First-principles data

Ba<sub>2</sub>La<sub>2</sub>NbAs<sub>5</sub> (Pmc2<sub>1</sub>, no. 26); PET-MAD, harmonic, on a structure that the potential relaxed and DFT didn't; MLIP ratio of the top to the bottom of the first phonon gap (1 if gapless): 1.08; MLIP zero-point energy E<sub>ZPE</sub>: 23.0 meV atom⁻¹; S<sub>vib</sub> (298 K, MLIP): 410 J/(mol K)
RhNi<sub>3</sub>Pd<sub>2</sub> (P4/mmm, no. 123); PBEsol+DMFT; Sommerfeld coefficient γ: 35.988 mJ/(mol K²)
Mo<sub>2</sub>CuAl (I4/mmm, no. 139); PBEsol+DMFT; Sommerfeld coefficient γ: 5.576 mJ/(mol K²)
Nd<sub>3</sub>BeCrS<sub>7</sub> (P6<sub>3</sub>, no. 173); r2SCAN; constant-volume heat capacity (Cv, 50 K): 62 J/(mol K); constant-volume heat capacity (Cv, 100 K): 149 J/(mol K); constant-volume heat capacity (Cv, 200 K): 236 J/(mol K); constant-volume heat capacity (Cv, 298 K): 266 J/(mol K); constant-volume heat capacity (Cv, 600 K): 290 J/(mol K); constant-volume heat capacity (Cv, 1000 K): 296 J/(mol K)
Pd<sub>2</sub>Si (I4/mmm, no. 139); r2SCAN; lowest ω<sub>opt</sub>(Γ) (< 0 if imaginary): 94.75 cm⁻¹; average linear CTE at 300 K: 12.53 ppm/K; mode-averaged Grüneisen parameter at T = 300 K: 2.361; C<sub>p</sub>(300 K): 72.36 J/(mol K); entropy at 298.15 K: 101.25 J/(mol K); vs experimental value: Pd2Si (P-62m): linear thermal expansion coefficient 15.5 10⁻⁶/K
TaCo<sub>6</sub>Ga<sub>5</sub> (Cmmm, no. 65); r2SCAN; E_above_hull: 22 meV atom⁻¹; cohesive energy: 4.44 eV/atom; DOS(E<sub>F</sub>): 0.31 per eV per atom; bare electronic specific heat coefficient γ: 8.8 mJ/(mol K²); D<sub>calc</sub>: 10.04 g/cm^3; formation energy E<sub>f</sub> calculated with spin–orbit coupling (SOC): -0.228 eV/atom
amorphous W64Y36; r2SCAN (remark: a learned potential made the glass; the alloy has partly unmixed); Fermi-level density of states: 0.90 per eV per atom; bare linear-in-T coefficient of the electronic specific heat: 2.5 ×10⁻⁴ k_B/K per atom
CdZnO<sub>2</sub> (P-4m2, no. 115); PBEsol; lowest ω<sub>opt</sub>(Γ) (< 0 if imaginary): 93.65 cm⁻¹; average linear CTE at 300 K: 2.237 ppm/K; mode-averaged Grüneisen parameter at T = 300 K: 0.331; C<sub>p</sub>(300 K): 83.20 J/(mol K); entropy at 298.15 K: 105.04 J/(mol K)
Mg2In6Sn (C2/m); r2SCAN; cohesive energy: 2.36 eV/atom; DOS(E<sub>F</sub>): 0.43 per eV per atom; bare electronic specific heat coefficient γ: 9.09 mJ/(mol K²); D<sub>calc</sub>: 6.17 g/cm^3; formation energy E<sub>f</sub> calculated with spin–orbit coupling (SOC): -0.020 eV/atom
SmScHgTl (F-43m, no. 216); r2SCAN; E_above_hull: 38 meV atom⁻¹; DOS(E<sub>F</sub>): 0.55 per eV per atom; bare electronic specific heat coefficient γ: 5.20 mJ/(mol K²); D<sub>calc</sub>: 9.98 g/cm^3; total magnetic moment without the 4f contribution: 0.90 μB per formula unit; formation energy E<sub>f</sub> calculated with spin–orbit coupling (SOC): -0.507 eV/atom
CeOCl (P4/nmm, no. 129); r2SCAN+U; lattice vibrational entropy at 50 K: 7.5 J/(mol K); lattice vibrational entropy at 100 K: 27.0 J/(mol K); lattice vibrational entropy at 200 K: 61.5 J/(mol K); lattice vibrational entropy at 298 K: 86.7 J/(mol K); lattice vibrational entropy at 600 K: 135.6 J/(mol K); lattice vibrational entropy at 1000 K: 173.1 J/(mol K)
BaCa<sub>2</sub>YAu<sub>4</sub> (R-3m, no. 166); r2SCAN; E_above_hull: 56 meV atom⁻¹; cohesive energy: 3.81 eV/atom; DOS(E<sub>F</sub>): 0.60 per eV per atom; bare electronic specific heat coefficient γ: 11.36 mJ/(mol K²); D<sub>calc</sub>: 8.70 g/cm^3; formation energy E<sub>f</sub> calculated with spin–orbit coupling (SOC): -0.817 eV/atom